Rb3CrO6H6 (#167) by r2SCAN+U => Rb 4p electron count per atom (filled states) 6.0, band center ε_4p − E_VBM of occupied Rb states -9.86 eV, Cr 3d electron count per atom (filled states) 4.1, band center ε_3d − E_VBM of occupied Cr states -1.59 eV, O 2p electron count per atom (filled states) 5.1, band center ε_2p − E_VBM of occupied O states -3.06 eV
ζ′-SnAu5 by LDA => density of states within about 0.2 eV of the Fermi energy 0.286 states/eV per atom
Al2Ca3P4 (#15) by HSE06 => calculated minimum direct band gap 1.938 eV
Al2ZnNiSr (#107) by PET-OMat-S (machine-learned potential) => lowest zone-center optical phonon frequency (negative if imaginary) 116.8 cm-1
CdNaAs (#62), As vacancy, in the growth that favours it most by r2SCAN with HSE06 band edges => energy of formation for net charge +2 with the electron chemical potential at the VBM 1.20 eV, energy of formation for net charge +1 with the electron chemical potential at the VBM 0.87 eV, energy of formation for net charge 0 with the electron chemical potential at the VBM 1.10 eV
BiYSiO5 (#61) by r²SCAN => energy offset between the first and second valence bands 0.00 eV
SnScBa (#129) by r2SCAN+rVV10 => atomic volume 33.6 Å³/atom
K9O2Br3F (#164) by r2SCAN+rVV10 => T_vis of a 10 nm film 99 %, hyperbolic bandwidth 0.00 eV, average interband ε₂ between 800 and 2500 nm 0.25
Y2Pd9Sn (P4/mmm) by r²SCAN => zz component of the Y electric-field-gradient tensor in its principal axis system 0.51 ×10²¹ V/m², electric field gradient asymmetry η at the yttrium nucleus 0.00, zz component of the Sn electric-field-gradient tensor in its principal axis system -2.39 ×10²¹ V/m², electric field gradient asymmetry η at the tin nucleus 0.00
RbSb2Po4 (P-1) by r2SCAN+rVV10 => shortest Sb–Po distance 2.92 angstrom, shortest Rb–Po distance 3.72 angstrom
WZnN2 (#186) by r²SCAN => enthalpy of formation -0.44 eV/atom
Al3GaN4 (#31) by r²SCAN (remark: signs depend on the cell's orientation) => r33 1.78 pm/V, r23 -0.64 pm/V, r13 -0.63 pm/V, r42 -0.39 pm/V, r51 -0.38 pm/V
Ca3SrO8 (#3) by HSE06 => atomic volume 13.3 Å³/atom
ZnAu8Pd2 (#12) by r²SCAN => reflectivity at 450 nm 53 %, reflectivity at 550 nm 59 %, reflectivity at 633 nm 63 %, reflectivity at 650 nm 64 %
Al2Zn5Au5 (#166) by r²SCAN => stiffness matrix element C11 162 GPa, stiffness matrix element C12 109 GPa, stiffness matrix element C13 73.9 GPa, stiffness matrix element C33 148 GPa, stiffness matrix element C44 21.9 GPa, stiffness matrix element C14 21.2 GPa
Li8TaNb7O24 (R3), W on Ta's site by r2SCAN with HSE06 band edges (remark: further charges may be stable) => ZPL for capture of a valence-band hole (initial charge state 0) 4.21 eV, lattice reorganization energy λ (h⁺ capture, initial q = 0) 0.65 eV, ⟨ħω⟩ (h⁺ capture, initial q = 0) 65 meV, lower limit of the Huang-Rhys parameter for hole capture at q = 0 10.0, classical barrier ΔEb for non-radiative hole capture in the 0 charge state 4.86 eV, free-to-bound emission peak (radiative hole capture, initial q = 0) 3.56 eV